Computed values

Hg3ZrSe2F6 in P-3m1 / r²SCAN / Bader partial charge averaged over Hg sites: 0.69 e / Bader partial charge averaged over Zr sites: 2.87 e / Bader partial charge averaged over Se sites: -0.16 e / Bader partial charge averaged over F sites: -0.77 e
NaSn(CO3)(PO4) in P21/m / r²SCAN / Bader partial charge averaged over Na sites: 0.91 e / Bader partial charge averaged over Sn sites: 2.70 e / Bader partial charge averaged over C sites: 2.31 e / Bader partial charge averaged over P sites: 3.91 e / Bader partial charge averaged over O sites: -1.40 e
Y4Ge5Si2 in P2/m / r²SCAN / Bader partial charge averaged over Y sites: 1.62 e / Bader partial charge averaged over Ge sites: -0.92 e / Bader partial charge averaged over Si sites: -0.92 e
Nb2Ni2Ir in P4/mbm / r²SCAN / Bader partial charge averaged over Nb sites: 1.40 e / Bader partial charge averaged over Ni sites: -0.81 e / Bader partial charge averaged over Ir sites: -1.18 e
Ti4Ta2NbMo2 in P-1 / r²SCAN / Bader partial charge averaged over Ti sites: 0.92 e / Bader partial charge averaged over Ta sites: -0.30 e / Bader partial charge averaged over Nb sites: -0.41 e / Bader partial charge averaged over Mo sites: -1.33 e
Ho2OSeF2 in P63/m / r²SCAN / Bader partial charge averaged over Ho sites: 2.18 e / Bader partial charge averaged over O sites: -1.39 e / Bader partial charge averaged over Se sites: -1.32 e / Bader partial charge averaged over F sites: -0.82 e
Y5RuSb2 in Pnma / r2SCAN+rVV10 / Bader partial charge averaged over Y sites: 1.40 e / Bader partial charge averaged over Ru sites: -2.94 e / Bader partial charge averaged over Sb sites: -2.04 e
UO3 in I41/amd / r²SCAN / Bader partial charge averaged over U sites: 3.05 e / Bader partial charge averaged over O sites: -1.02 e
RhAl8 in I4/mmm / r²SCAN / Bader partial charge averaged over Rh sites: -3.03 e / Bader partial charge averaged over Al sites: 0.38 e
KTl2RhCl6 in P21/c / r2SCAN+rVV10 / Bader partial charge averaged over K sites: 0.85 e / Bader partial charge averaged over Tl sites: 0.75 e / Bader partial charge averaged over Rh sites: 1.05 e / Bader partial charge averaged over Cl sites: -0.57 e
CsH2TeCl8 in P-1 / r2SCAN+rVV10 / Bader partial charge averaged over Cs sites: 0.89 e / Bader partial charge averaged over H sites: 0.36 e / Bader partial charge averaged over Te sites: 2.03 e / Bader partial charge averaged over Cl sites: -0.45 e
AgCu2PuCl8 in P-1 / r2SCAN+U+rVV10 / Bader partial charge averaged over Ag sites: 0.68 e / Bader partial charge averaged over Cu sites: 0.82 e / Bader partial charge averaged over Pu sites: 2.24 e / Bader partial charge averaged over Cl sites: -0.57 e